Compound, Space group, Theory, Valence-band separation Ev1 − Ev2 [eV]
Li₃UN₃, "Pm-3m, No. 221", r2SCAN, 0.00
Ag2SnTeS2, Cmc21, r2SCAN+rVV10, 0.00
NaNdSe₂, "R-3m, No. 166", r2SCAN+rVV10, 0.00
C₁₆H₁₃ClO₂, "P2₁, No. 4", r2SCAN+rVV10, 0.00
CaBi₂S₄, "R-3m, No. 166", r2SCAN+rVV10, 0.69
cubic Sr₂CaWO₆, -, r2SCAN, 0.00
CaSn₃Te₄, "I4/mmm, No. 139", r2SCAN+rVV10, 0.61
K₃LiCd₂H₈, "P-3m1, No. 164", r2SCAN, 0.03